Calculated properties

According to r2SCAN, trigonal ScMgAu2Ga2 (P-3m1) has a field gradient Vzz (Sc) of 0.10 ×10²¹ V/m², a field gradient's asymmetry (Sc) of 0.00, a quadrupole coupling size (Sc) of 0.524 MHz, a highest NQR line (Sc) of 0.112 MHz, a field gradient Vzz (Mg) of -0.68 ×10²¹ V/m² and a field gradient's asymmetry (Mg) of 0.00. At the r2SCAN level, YTi4N6 (Cmcm) shows a field gradient Vzz (Y) of 7.12 ×10²¹ V/m² and a field gradient's asymmetry (Y) of 0.01. According to r2SCAN, tetragonal Ti5Mo4Zn (P4/mmm) has a field gradient Vzz (Zn) of -4.07 ×10²¹ V/m², a field gradient's asymmetry (Zn) of 0.00, a quadrupole coupling size (Zn) of 12.0 MHz and a highest NQR line (Zn) of 3.60 MHz. At the r2SCAN+rVV10 level, orthorhombic RbBi3S5 (Pnma) shows a field gradient Vzz (Rb) of -5.51 ×10²¹ V/m², a field gradient's asymmetry (Rb) of 0.43, a quadrupole coupling size (Rb) of 17.8 MHz and a highest NQR line (Rb) of 9.15 MHz. At the r2SCAN+rVV10 level, triclinic C15H13Br2MnN3 (P-1) shows a field gradient Vzz (Mn) of 1.56 ×10²¹ V/m², a field gradient's asymmetry (Mn) of 0.70, a quadrupole coupling size (Mn) of 12.4 MHz and a highest NQR line (Mn) of 3.46 MHz. At the r2SCAN+rVV10 level, C9H4OF4 (P1) shows a field gradient Vzz (O) of -18.7 ×10²¹ V/m², a field gradient's asymmetry (O) of 0.98, a quadrupole coupling size (O) of 11.5 MHz and a highest NQR line (O) of 3.06 MHz. According to r2SCAN+rVV10, monoclinic Cs2PbCu2Cl6 (C2/m) has a field gradient Vzz (Cs) of 0.82 ×10²¹ V/m², a field gradient's asymmetry (Cs) of 0.73, a quadrupole coupling size (Cs) of 0.068 MHz, a highest NQR line (Cs) of 0.014 MHz, a field gradient Vzz (Pb) of -5.45 ×10²¹ V/m² and a field gradient's asymmetry (Pb) of 0.51. According to r2SCAN+rVV10, SrBeI4 (P21/m) has a field gradient Vzz (Sr) of 3.51 ×10²¹ V/m², a field gradient's asymmetry (Sr) of 0.87, a quadrupole coupling size (Sr) of 25.9 MHz, a highest NQR line (Sr) of 4.04 MHz, a field gradient Vzz (Be) of -0.165 ×10²¹ V/m² and a field gradient's asymmetry (Be) of 0.20.